DFT results

When TiVO<sub>3</sub> (R3c) is calculated with r²SCAN+U, the heat of formation is -2.89 eV atom⁻¹.

When Al<sub>2</sub>Ti<sub>7</sub>O<sub>15</sub> (C2/m) is calculated with DFT (r2SCAN), the heat of formation is -3.26 eV atom⁻¹.

We ran mBEEF on TiWCo<sub>2</sub>Si<sub>4</sub> (P2/m) (remark: doubtful: it includes the strain energy of another functional's geometry) and found that its heat of formation is -0.25 eV atom⁻¹.

When CdHgZn6S8 (P3m1) is calculated with DFT (r2SCAN), the heat of formation is -0.85 eV atom⁻¹.